Computed values

Rb3K3TeS2Se3 (R3) was studied in LDA, where its cell volume V (hexagonal axes) equals 1194 Å³ and its number of formula units Z equals 3.
Within PBE+D3(BJ), Se3Cl2 (P21/c) is found to have a cell volume V of 516.2 Å³ and a number of atoms in the cell of 20.
Within HSEsol, AuInSe2 (I-42m) is found to have a cell volume V of 447.5 Å³ and a number of atoms in the cell of 16.
Within HSE06, LaAgIn2 (R3m) is found to have a cell volume V (hexagonal axes, 12 atoms) of 303.7 Å³.
rutile-type cobaltous fluoride was studied in PBE, where its cell volume V equals 72.21 Å³ and its number of atoms in the cell equals 6.
Ba4LiAg3Cu4As8 (I-42m) was studied in SevenNet-0 (machine-learned potential), where its cell volume V equals 868.5 Å³, its number of atoms in the cell equals 40 and its volume per atom equals 21.71 Å³.
Ge2SnS3 (P-3m1) was studied in LAK, where its cell volume V (Z = 1) equals 136.3 Å³ and its volume per atom equals 22.72 Å³.
TaV3C4 (Pm-3m) was studied in r2SCAN, where its cell volume V (Z = 1) equals 76.72 Å³.